Compound, Space group, System, Method, Remark, Result, experiment
GaZn2BaGe, "I-4m2, no. 119", -, HSE06 hybrid DFT, -, density of states within about 0.2 eV of the Fermi energy 0.382 states/eV per atom, -
ordered ZnSe0.5S0.5, "R3m, no. 160", interstitial selenium (Se_i), HSE06 hybrid DFT, -, donor level (+/0) above Ev 0.36 eV; donor level (+/0) below Ec 2.25 eV, -
AlGaNa2O4, "I-4, no. 82", -, r2SCAN meta-GGA, -, hull distance 13 meV per atom; E_coh per atom 4.92 eV atom⁻¹; calculated density 3.44 g cm⁻³, -
H5NCl2, "Imm2, no. 44", applied [010]–[001] shear of +5.4%, HLE17, -, calculated minimum direct band gap 6.821 eV, -
Pt2B3, "P63/mmc, no. 194", -, DFT (PBEsol), -, cell volume per atom 10.5 Å^3/atom, -
InWNb6, "Pm-3, no. 200", -, r2SCAN meta-GGA, -, Fermi-level DOS projected onto Nb 4d orbitals (per eV per Nb atom) 0.64; Fermi-level DOS projected onto W 5d orbitals (per eV per W atom) 0.70; Fermi-level DOS projected onto In 5s orbitals (per eV per In atom) 0.025; Fermi-level DOS projected onto In 5p orbitals (per eV per In atom) 0.069, -
CrNaRb2H6, "Fm-3m, no. 225", -, r2SCAN meta-GGA, -, mean-field ordering temperature 6.2 K; TCW -19 K; bandwidth of spin-wave excitations 2.1 meV; highest magnon speed 1.4 km/s, -
InLi4AsO6, "C2, no. 5", tin-for-indium substitution (Sn_In), r²SCAN with HSE06 band edges, -, number of singly occupied orbitals in the +1 charge state 0.00; number of singly occupied orbitals in the 0 charge state 1; number of singly occupied orbitals in the -1 charge state 0.00, -
CsGdZnO3, Cmcm, -, "HSE06, on the structure from r²SCAN", -, high-frequency dielectric constant 3.32, -
"Si–Al–O–N glass (20.7 at.% Si, 16.3 at.% Al, 57.3 at.% O and 5.7 at.% N)", -, -, r²SCAN+rVV10, a learned potential made the glass; this method failed its lab check; its conductivities tend to be low, thermal conductivity at 300 K from Allen-Feldman theory 1.05 W/m·K; thermal diffusivity α at 300 K 0.525 mm²/s, -
Hf5Cu3, P4/mmm, "neutral Cu-on-Hf antisite (8-fold site), 32-atom cell, Hf-rich", r²SCAN+SOC, doubtful: it includes the strain energy of another functional's geometry, E_f 0.97 eV, -
Ce6OsBr10, P-1, -, r²SCAN+U, -, me* 38.00 mₑ, -
ordered Ga0.5Al0.5Sb, "R3m, no. 160", -, Boltzmann equation in r²SCAN, -, ratio of coherence conductivity κc to total lattice thermal conductivity κL at 300 K (BTE with the r2SCAN functional) 0.12 %; maximum-to-minimum directional phonon thermal conductivity ratio at 300 K from the r²SCAN functional 1.09; lattice thermal conductivity along the least conductive direction at 300 K (r2SCAN) 38.54 W/m·K; average frequency-normalised phonon broadening at 300 K at the r2SCAN level 0.4 %; mean κ_lat at T = 300 K obtained by solving the phonon Boltzmann equation with r2SCAN force constants 40.84 W/m·K, -
Rb3TlF7, Cm, -, r2SCAN meta-GGA, -, DOS at the Fermi level (SOC included) 0.21 per eV per atom, -
Ga3Pd2La2, "C2/m, no. 12", -, r2SCAN meta-GGA, -, average Bader charge of La 1.34 e; average Bader charge of Pd -1.00 e; average Bader charge of Ga -0.22 e, -
Ir2ZrCa, "P4/mmm, no. 123", "-4.5% (001) biaxial strain, out-of-plane dimension fixed", HSE06 hybrid DFT, -, lowest zone-center optical phonon frequency (negative if imaginary) 99.25 cm^-1, -
Sr2YPuO6, P21/c, -, r2SCAN meta-GGA, -, energy separation to the next valence band of the same spin 0.00 eV, -
Tb5NiPb3, P63/mcm, -, r2SCAN meta-GGA, has imaginary modes; without LO-TO splitting, highest-frequency Γ mode without LO–TO splitting 151 cm^-1, -
huntite-type yttrium gallium borate (11-23) surface, "R32, no. 155", "O-terminated, with 2 O and B beneath, from the bulk band edges", r2SCAN meta-GGA, -, surface ionization energy 7.50 eV, -
zinc(II) oxide, -, complex formed by a sulfur-for-oxygen substitution and an oxygen monovacancy (S_O–V_O), PBE0, -, "binding energy of the complex ((S_O–V_O)^2+ from S_O^0 + V_O^2+, positive means attraction) 0.13 eV; binding energy of the complex ((S_O–V_O)^0 from S_O^0 + V_O^0, positive means attraction) 0.10 eV", -
ZnCd7SeTe7, "R3m, no. 160", "biaxial ε∥ = -2%, (0001) plane", MACE-MPA-0 (machine-learned potential), -, cell volume per atom 34.1 Å^3/atom, -
Ni2CoSr, "R-3m, no. 166", -, r²SCAN + spin-orbit coupling, -, nickel orbital moment m_orb for S ∥ c 0.035 μ_B; Co orbital moment for magnetization along the a axis 0.076 μ_B; Ni orbital moment for magnetization along the a axis 0.041 μ_B, -
RhSi3P3, P21, -, HSE06 + spin-orbit coupling, -, "intrinsic electrical conductivity in the most conductive direction divided by the relaxation time at 900 K 0.00048 ×10¹⁸ per Ω m s; undoped electrical conductivity normalised by relaxation time τ (second principal axis, 900 K) 0.00021 ×10¹⁸ per Ω m s; σ/τ (no doping, third principal direction, T = 900 K) 7.8e-05 ×10¹⁸ per Ω m s", -
CoTa5, "C2/m, no. 12", -, r2SCAN meta-GGA, -, elastic tensor component C44 81.4 GPa; elastic tensor component C55 80.1 GPa; elastic tensor component C66 81.3 GPa; elastic tensor component C15 -8.0 GPa; elastic tensor component C25 8.9 GPa; elastic tensor component C35 7.7 GPa, -
ZnCu2GeSe2S2, "Fmm2, no. 42", holes in the valence band, r²SCAN + spin-orbit coupling, "The undoped crystal's own electrons and holes change the coefficient by 10 μV/K or more up to 10¹⁸ per cm³ at 600 K and up to 10¹⁹ at 900 K, and the second set's often at heavier doping and lower temperature too. Those values, of which some even have their sign reversed, hang on the gap, and on giving electrons and holes the same relaxation time. r2SCAN usually makes a gap too narrow. HSE06 gives these bands a gap of 1.13 eV", Seebeck coefficient α for a doping density of 1e+18/cm³ at 600 K 200 μV K⁻¹; Seebeck coefficient α for a doping density of 1e+19/cm³ at 600 K 419 μV K⁻¹; Seebeck coefficient α for a doping density of 1e+20/cm³ at 600 K 249 μV K⁻¹; Seebeck coefficient α for a doping density of 1e+21/cm³ at 600 K 128 μV K⁻¹, -
ZnRb5O2Te, "P4/mmm, no. 123", -, r²SCAN+rVV10, -, closest Zn–O contact distance 1.77 Å; closest Rb–O contact distance 2.85 Å; closest Rb–Te contact distance 3.78 Å, -
barite-type calcium sulphate, -, -, r2SCAN meta-GGA, has imaginary modes, "high-frequency dielectric constant 2.73; refractive index 1.65; birefringence magnitude 0.022; normal-incidence reflectance below the band gap 0.060; optical polarizability 6.17 Å³ per formula unit; ωLO,max 1274 cm^-1", "CaSO4 (anhydrite, Cmcm): electronic permittivity = 2.5 (polycrystal, at optical frequencies), refractive index = 1.57, size of the birefringence = 0.043 (single crystal, at 589 nm, maximum birefringence)"
Tc4K3O12, "Im-3m, no. 229", -, r²SCAN+rVV10, -, magnetization M 0.00 μ_B/atom, -
GaAuCa (201) surface, "Pnma, no. 62", -, r2SCAN meta-GGA, -, E_vac − EF 3.31 eV, -
Hg3ZnS4, P-43m, -, r²SCAN+rVV10 and r²SCAN, -, "maximum thickness-shear electromechanical coupling coefficient k² 11.0 %; maximum effective transverse piezoelectric coefficient e31,f 0.83 C/m²; highest piezoelectric harvester figure of merit 3.9 GPa", -
ScMgLiTeO6, "P1, no. 1", -, r2SCAN meta-GGA, -, rigidity modulus 64 GPa; modulus of elasticity 164 GPa, -
Al3Co, "P42/mnm, no. 136", -, r2SCAN meta-GGA, "metallic, and in good metals electrons carry most of the heat", Pugh ratio (K/G) 1.51; longitudinal elastic wave velocity (vl) 7.64 km/s; transverse wave speed cT 4.53 km/s; Debye sound velocity vD 5.01 km/s; Debye temperature 606 K; minimum lattice thermal conductivity κ_min 1.5 W/m·K, -